Computed values

## MgSc4AgZn2 (C2/m)
PBEsol results
volume of the unit cell (Z = 2): 309.6 Å³

## SrGeBr4 (C2)
r2SCAN+rVV10 results
unit cell volume (Z = 2): 401.4 Å³
volume per atom: 33.45 Å³